Simulation summary

SrAu4S3 (Ibam) by r²SCAN -> mean atomic volume 23.5 Å³ per atom